Computed values

SrPd2H3 (I4/mmm)
functional: DFT (PBEsol)
unit cell volume (Z = 2): 138.6 Å³

ErCu2Y (Fm-3m)
functional: PBE+U
unit cell volume: 332.8 Å³
number of formula units Z: 4
volume per atom: 20.80 Å³

HfSnO4 (Pmmm)
functional: r2SCAN+D3(BJ)-ATM
unit cell volume: 147.5 Å³
number of formula units Z: 2

BiTi2LaO6 (Pmm2)
functional: DFT (PBEsol)
unit cell volume (10 atoms): 137.3 Å³